formula; space group; method; result
Sc3In3YN7; R3m; PET-OMAD-S (machine-learned potential); "cell volume (hexagonal axes, Z = 3) 511.6 Å³; volume per atom 12.18 Å³"
Cu3Zn2Al8; Cmmm; r2SCAN; cell volume V (26 atoms) 405.6 Å³
ScGaAl2N4; P3m1; PBEsol; "unit cell volume 92.79 Å³; number of formula units Z 1; volume per atom 11.60 Å³"
TiMoSi4; Cccm; PBEsol; unit cell volume (24 atoms) 324.5 Å³
D03 Mg3Y; -; r2SCAN; "conventional cell volume 391.2 Å³; number of formula units Z 4; volume per atom 24.45 Å³"
Ba3LaV3O12; Cm; r²SCAN+rVV10; "unit-cell volume 1159 Å³; number of formula units Z 4"
NaNbN2; R-3m; PBE; "cell volume V (hexagonal axes) 144.7 Å³; number of formula units Z 3"
Pb2CuReO6; Fm-3m; PBEsol; "unit cell volume 505.4 Å³; number of atoms in the cell 40"
Ni4MnCl10; C2/m; r²SCAN+U; "cell volume V 653.1 Å³; number of formula units Z 2"
B6PBi3Sb2; P3m1; HSE06; cell volume (12 atoms) 215.4 Å³
V2SbS; R3m; OFR2; "unit cell volume (hexagonal axes) 192.7 Å³; number of atoms in the cell 12; volume per atom 16.06 Å³"
C40 CrSi2; -; HSE06+D3; "volume of the unit cell 98.82 Å³; number of atoms in the cell 9"